Q: What does r2SCAN give for Mg$_3$Ba$_2$Ge (No. 166)?
A: The unit cell volume (hexagonal axes, Z = 3) is 541.2 Å³.

Q: What does PBEsol give for MoZnCa$_2$O$_6$ (No. 87)?
A: The unit cell volume (Z = 2) is 231.3 Å³.

Task: estimate the r2SCAN result for SnRh$_2$Ca$_2$ (No. 127).
Answer: unit cell volume 215.1 Å³ and number of formula units Z 2

Q: What does r2SCAN give for BiZn$_4$Pd$_{15}$ (No. 123)?
A: The unit cell volume is 301.4 Å³ and the number of formula units Z is 1.

Task: estimate the PBEsol result for AlPd$_2$Zr$_3$ (No. 123).
Answer: unit cell volume (Z = 1) 107.7 Å³

Task: estimate the LDA result for B2 AlIr (No. 221).
Answer: unit cell volume 26.21 Å³ and number of formula units Z 1

Task: estimate the SOGGA result for Bi$_2$CuPt (No. 164).
Answer: unit cell volume 85.95 Å³ and number of atoms in the cell 4

Task: estimate the PBEsol result for Sc6MnAs2 (P-62m).
Answer: unit cell volume (9 atoms) 172.2 Å³

Task: estimate the PBEsol result for FeLa$_3$Ge (No. 99).
Answer: unit cell volume (5 atoms) 131.4 Å³ and volume per atom 26.28 Å³

Task: estimate the HSE06 result for Zn$_2$CdSTe$_2$ (No. 156).
Answer: unit cell volume 166.6 Å³ and number of atoms in the cell 6

Task: estimate the MACE-MPA-0 (machine-learned potential) result for 24R-SiC.
Answer: unit cell volume (hexagonal axes) 506.9 Å³, number of formula units Z 24 and volume per atom 10.56 Å³

Task: estimate the SG4 result for CsRb2Bi (Fm-3m).
Answer: unit cell volume 732.2 Å³ and number of formula units Z 4

Q: What does AM05 give for LaInCu2O4 (P-3m1)?
A: The unit cell volume (Z = 1) is 129.6 Å³.

Task: estimate the HSE06 result for VNbBr$_6$ (No. 139).
Answer: unit cell volume (16 atoms) 565.0 Å³

Task: estimate the HSE06 result for SnZnCuLiS$_2$Se$_2$ (No. 1).
Answer: unit cell volume (Z = 1) 177.9 Å³ and volume per atom 22.24 Å³

Q: What does r2SCAN+rVV10 give for Ra(OH)$_2$·H$_2$O (No. 26)?
A: The unit cell volume is 175.7 Å³ and the number of atoms in the cell is 16.